DFT results

formula, space group, theory, direction-averaged linear expansion coefficient αL(300 K) computed with the r2SCAN functional [10⁻⁶/K], r2SCAN average linear TEC in the range 300–1000 K [10⁻⁶/K], r2SCAN Grüneisen parameter γ at 300 K, (∂P/∂T)_V at 300 K (r2SCAN) [MPa/K]
Cu2AlS3, Cc, "r2SCAN, quasi-harmonic to first order", 7.9, 9.1, 0.974, 1.99